tetragonal Ta4VW5 (space group P4/mmm, no. 123) | r2SCAN | 5d orbital population per Ta atom (occupied states): 4.0 | centroid of the occupied Ta 5d PDOS (E_F = 0): -2.16 eV | 3d orbital population per V atom (occupied states): 3.9 | centroid of the occupied V 3d PDOS (E_F = 0): -1.48 eV | 5d orbital population per W atom (occupied states): 5.0 | centroid of the occupied W 5d PDOS (E_F = 0): -2.05 eV
lizardite-1T (Mg3Si2O5(OH)4), valence-band holes | r2SCAN with spin–orbit coupling | thermopower at 900 K for a doping level of 1e+18 cm⁻³: 846 uV/K | thermopower at 900 K for a doping level of 1e+19 cm⁻³: 648 uV/K | thermopower at 900 K for a doping level of 1e+20 cm⁻³: 449 uV/K | thermopower at 900 K for a doping level of 1e+21 cm⁻³: 250 uV/K